In4Ga3Sn2 [C2/c] by r2SCAN => number of 4p electrons per gallium atom in filled states 1.9, Ga 4p-band center vs. E<sub>F</sub> (occupied states) -3.95 eV, number of 5s electrons per tin atom in filled states 1.4, Sn 5s-band center vs. E<sub>F</sub> (occupied states) -6.80 eV, number of 5p electrons per tin atom in filled states 2.4, Sn 5p-band center vs. E<sub>F</sub> (occupied states) -3.17 eV
orthorhombic PbMnO(BO<sub>3</sub>) [Pnma] by r²SCAN+U => C11 58.4 GPa, C12 36.3 GPa, C13 72.2 GPa, C22 167 GPa, C23 75.2 GPa, C33 137 GPa
tetragonal LaAu<sub>2</sub>GaAl [P4/nmm] by r2SCAN (remark: metallic, and in good metals electrons carry most of the heat) => Pugh ratio (K/G) 2.79, longitudinal wave velocity 3.85 km/s, shear-wave speed c<sub>s</sub> 1.90 km/s, mean sound speed 2.13 km/s, Debye temperature θ<sub>D</sub> 230 K, minimum lattice thermal conductivity 0.56 W m-1 K-1
Fe<sub>2</sub>B(001) with a Li(100) overlayer by r²SCAN+rVV10 => separation work 2.68 J/m², shortest nearest-neighbor distance across the interface 2.33 Å, contact potential difference Φ(film) − Φ(substrate) -2.52 eV